Simulation summary

At the PBEsol level, SrMgPt4Sn2 (space group R-3m) shows a cell volume (hexagonal axes) of 474.1 Å³ and a number of formula units Z of 3.
At the PBEsol level, β′-AgZn (space group Pm-3m) shows a volume of the unit cell of 30.20 Å³ and a number of formula units Z of 1.
At the PBEsol level, B4 C2 Th1 Y1 (space group Pmm2) shows a volume of the conventional unit cell (Z = 1) of 92.40 Å³.
According to r2SCAN+rVV10, Br1 I1 In2 (space group Amm2) has a unit cell volume of 269.5 Å³ and a number of formula units Z of 2.
According to HSE06, IrGe (space group P4/nmm) has a cell volume V of 59.77 Å³, a number of atoms in the cell of 4 and a volume per atom of 14.94 Å³.
According to r²SCAN, K2 Li2 Se1 Te1 (space group P4mm) has a unit cell volume (6 atoms) of 163.0 Å³ and a volume per atom of 27.17 Å³.
At the optB88-vdW level, monoclinic zirconium oxide shows a unit cell volume of 142.8 Å³, a number of formula units Z of 4 and a volume per atom of 11.90 Å³.
According to r²SCAN, TlV3O8 (space group P21/m) has a unit cell volume of 327.8 Å³ and a number of atoms in the cell of 24.
According to rev-vdW-DF2, I1 Sb1 W1 (space group P-6m2) has a cell volume (Z = 2) of 145.2 Å³.
According to HSE06, As1 Dy1 O1 Ru1 (space group P4/nmm) has a cell volume of 130.4 Å³, a number of atoms in the cell of 8 and a volume per atom of 16.30 Å³.
At the r2SCAN+rVV10 level, Ge1 Ni1 P3 (space group Cc) shows a unit cell volume (20 atoms) of 316.9 Å³.
According to r²SCAN, N2 Sb1 Sn1 Ti4 (space group P-6m2) has a volume of the conventional unit cell (8 atoms) of 116.2 Å³.
According to r²SCAN, Ir3 La2 Pt1 Sn4 (space group P-4m2) has a unit cell volume (10 atoms) of 221.4 Å³ and a volume per atom of 22.14 Å³.
According to r²SCAN, Cu2 Mg1 Pd8 (space group C2/m) has a cell volume V of 317.5 Å³, a number of atoms in the cell of 22 and a volume per atom of 14.43 Å³.
At the r²SCAN level, N4 Sc5 (space group R-3m) shows a conventional cell volume (hexagonal axes, Z = 3) of 349.1 Å³.
According to HSE06, Cd2(CO3)F2 (space group Pbcn) has a cell volume V of 372.2 Å³ and a number of atoms in the cell of 32.
At the vdW-DF-cx level, F6 Mg1 Zn2 (space group P-31m) shows a unit-cell volume of 103.8 Å³ and a number of formula units Z of 1.
At the r²SCAN level, Ba2 C1 F4 O2 (space group C2/m) shows a unit cell volume (18 atoms) of 345.1 Å³.
According to LDA, Ca1 In1 (space group Pm-3m) has a unit cell volume of 52.05 Å³ and a number of atoms in the cell of 2.
At the PET-OMat-S (machine-learned potential) level, Co2 Mg3 (space group P-3m1) shows a unit cell volume of 86.47 Å³ and a number of formula units Z of 1.
According to PBEsol, O36 Si1 Zr36 (space group Cm) has a volume of the conventional unit cell (Z = 2) of 1857 Å³ and a volume per atom of 12.72 Å³.
According to PET-OMATPES (a learned potential that was trained on r2SCAN), at its own relaxed structure and not DFT's, antifluorite Rb2S (space group Fm-3m) has a cell volume of 471.7 Å³ and a number of formula units Z of 4.
According to MACE-MPA-0+D3(BJ) (machine-learned potential), Ga1 O7 Sc1 Zn4 (space group P6_3/mmc) has a cell volume of 307.3 Å³ and a number of formula units Z of 2.
According to SCAN, Bi1 Ti1 (space group Pm-3m) has a unit-cell volume of 42.27 Å³ and a number of atoms in the cell of 2.
At the PET-MAD-S 1.6 (machine-learned potential) level, GaAlNSb (space group Pmm2) shows a unit cell volume of 72.98 Å³ and a number of formula units Z of 1.
According to r²SCAN, Zr2N2Se (space group P-3m1) has a conventional cell volume of 76.84 Å³ and a number of formula units Z of 1.
At the r²SCAN level, FeAsTe (space group P21/c) shows a volume of the conventional unit cell (12 atoms) of 215.0 Å³ and a volume per atom of 17.92 Å³.
At the r²SCAN level, Ge4 Rh1 Ru3 (space group R3) shows a unit cell volume (hexagonal axes) of 345.6 Å³, a number of atoms in the cell of 24 and a volume per atom of 14.40 Å³.
According to PBE, Al1 Ga1 (space group R-3m) has a cell volume (hexagonal axes) of 104.5 Å³ and a number of atoms in the cell of 6.
At the r2SCAN+rVV10 level, As1 Te2 Zn3 (space group P-3m1) shows a unit-cell volume of 314.4 Å³, a number of atoms in the cell of 12 and a volume per atom of 26.20 Å³.
According to SevenNet-0 (machine-learned potential), Ga2 Ir2 La1 Sr1 (space group P-3m1) has a cell volume V (6 atoms) of 142.1 Å³.
According to r²SCAN, SrCaF4 (space group I41/amd) has a cell volume (24 atoms) of 354.5 Å³.